First-principles data

r2SCAN+rVV10 run on Rb2Pb2O3 (I213) finished: magnetization M = 0.00 μB per atom
r²SCAN run on ZnSe2O5 (Pbcn) finished: magnetization M = 0.00 μB per atom
r²SCAN run on Mg2Ti4C3O3 (Pmma) finished: magnetization M = 0.00 μB per atom
PBEsol run on LuFe4Si2 (P42/mnm) (remark: the magnetic order is undecided) finished: magnetization M = 0.49 μB per atom
r2SCAN+rVV10 run on Nb5Te4 (I4/m) finished: magnetization M = 0.00 μB per atom
r2SCANh run on CaYbHf2O6 (Pmn21) finished: magnetization M = 0.00 μB per atom
r²SCAN run on LuNiGa4 (Cmcm) finished: magnetization M = 0.00 μB per atom
r²SCAN run on Ca2Y2BeN4 (I4/mmm) finished: magnetization M = 0.00 μB per atom
r²SCAN run on Zn2SnGeO6 (R3) finished: magnetization M = 0.00 μB per atom
r2SCAN+rVV10 run on B1 LuN finished: magnetization M = 0.00 μB per atom
r2SCAN+rVV10 run on KFeCl4 (F-43m) finished: magnetization M = 0.83 μB per atom
r²SCAN run on Sc2Ti2B5C (R-3m) finished: magnetization M = 0.00 μB per atom
r2SCAN+rVV10 run on GeIr2Se3 (P21) finished: magnetization M = 0.00 μB per atom
r2SCAN+rVV10 run on Na7Co3Al4O14 (C2/m) finished: magnetization M = 0.00 μB per atom
r2SCAN+U run on CrCO3 (C2/m) finished: magnetization M = 0.00 μB per atom
vdW-DF3-opt2 run on 1T-TaSe2 (P-3m1) finished: magnetization M = 0.00 μB per atom
r²SCAN run on FeN (F-43m) finished: magnetization M = 0.00 μB per atom
r2SCAN+U run on MnSiF6 (Pnn2) (remark: the magnetic order is undecided) finished: magnetization M = 0.62 μB per atom
r2SCAN+rVV10 run on GdH2Cl (R-3m) finished: magnetization M = 0.00 μB per atom
r²SCAN run on Zr2As (I4/mmm) finished: magnetization M = 0.00 μB per atom
r²SCAN run on RaMnBiSb (I4/mmm) finished: magnetization M = 0.00 μB per atom
r2SCAN+rVV10 run on Na2Ca3Cl8 (Pmmm) finished: magnetization M = 0.00 μB per atom
PBE run on CaCuSb (P63/mmc) finished: magnetization M = 0.00 μB per atom
LDA run on Sc2RuBe2 (P4/mbm) finished: magnetization M = 0.00 μB per atom
r2SCAN+U run on Fe2O3 (I41/amd) finished: magnetization M = 1.00 μB per atom; vs lab value: Fe2O3 (γ, defect spinel, Fd-3m): saturation moment per atom 0.472 μB (4.2 K)
r2SCAN+rVV10 run on RbTlTe (Pnma) finished: magnetization M = 0.00 μB per atom
r2SCAN+U run on Fe3GaO6 (Pna21) finished: magnetization M = 0.50 μB per atom
HSE06 run on SrPbO3 (R-3) finished: magnetization M = 0.00 μB per atom
r2SCAN+rVV10 run on Bi3OTe2 (P-3m1) finished: magnetization M = 0.00 μB per atom
r2SCAN+U run on NiTcO3 (R3c) finished: magnetization M = 0.00 μB per atom
PBE run on KRu2P2 (I4/mmm) finished: magnetization M = 0.00 μB per atom
r2SCAN+rVV10 run on NbTe2Se (P21/m) (remark: the magnetic order is undecided) finished: magnetization M = 0.04 μB per atom